{"compound": "wurtzite BP", "space_group": "P63mc", "system": "-0.8% uniaxial strain along [11-20]", "method": "PET-OMat-S (machine-learned potential)", "lowest ω_opt(Γ) (< 0 if imaginary) [cm^-1]": 211.7}
{"compound": "NdCoSi3", "space_group": "I4mm", "method": "SevenNet-0 (machine-learned potential)", "lowest ω_opt(Γ) (< 0 if imaginary) [cm^-1]": 96.49}